Simulation summary

* Sr3PbTe4 (Pmmm, #47): GGA-PBEsol cell volume (8 atoms) 284.3 Å³
* manganese tellurite (Pnma, #62): r2SCAN+U cell volume 261.8 Å³, number of atoms in the cell 20
* Ag3Ga3S3Te2Se (P31m, #157): r2SCAN+D3(BJ) cell volume 288.7 Å³, number of formula units Z 1
* HgGa4Sb4Te (Cm, #8): r²SCAN cell volume (Z = 2) 600.5 Å³
* CaGeB3 (Cmmm, #65): GGA-PBE cell volume (Z = 4) 270.2 Å³
* GaAlAsP (R3m, #160): r²SCAN cell volume (hexagonal axes) 259.2 Å³, number of formula units Z 3
* Fe3SSe2 (P3m1, #156): GGA-PBE cell volume (Z = 2) 239.5 Å³
* La3YIn4S12 (Pm, #6): GGA-PBEsol cell volume 448.6 Å³, number of atoms in the cell 20
* monoclinic Cr3Se4 (C2/m, #12): GGA-PBE cell volume (Z = 2) 279.8 Å³, volume per atom 19.99 Å³
* FeSi2 (Cmce): HSEsol cell volume (48 atoms) 567.8 Å³
* tantalum mononitride (P6_3/mmc, #194): PET-MAD-S 1.6 (machine-learned potential) cell volume (4 atoms) 42.99 Å³
* AgTeF5 (Pnma, #62): r2SCAN+rVV10 cell volume 397.9 Å³, number of atoms in the cell 28, volume per atom 14.21 Å³
* RbCdIrH6 (F-43m): HSE06 cell volume (Z = 4) 424.2 Å³
* Cd3HgTe4 (Pmm2, #25): PET-OMat-S (machine-learned potential) cell volume 292.3 Å³, number of formula units Z 1
* Hg4BeS4Se (R3m, #160): mBEEF cell volume (hexagonal axes) 728.6 Å³, number of formula units Z 3, volume per atom 24.29 Å³
* Ag4In (I4/m, #87): PET-OMAD-S (machine-learned potential) cell volume (Z = 2) 174.9 Å³
* Na6ZnSb2 (C2/m, #12): GGA-PBEsol cell volume 501.0 Å³, number of formula units Z 2
* Ni4AgCuSn2 (P4/mmm, #123): GGA-PBEsol cell volume 107.8 Å³, number of formula units Z 1
* Na2RuNbO6 (R-3): r²SCAN cell volume (hexagonal axes, 60 atoms) 750.6 Å³
* ordered MoS1.5Te0.5 (P3m1, #156): vdW-DF-C09 cell volume (6 atoms) 114.0 Å³
* HfZrSn2S8 (Pm, #6): rev-vdW-DF2 cell volume 273.5 Å³, number of formula units Z 1
* NaAgTeI6 (R3): PBEsol+D3 cell volume (hexagonal axes, Z = 3) 923.7 Å³, volume per atom 34.21 Å³
* Cd4Hg2MgZnTe8 (P1, #1): HSE06 cell volume (16 atoms) 548.5 Å³, volume per atom 34.28 Å³
* Gd2ZrO5 (Cmcm): r²SCAN cell volume 517.4 Å³, number of formula units Z 4, volume per atom 16.17 Å³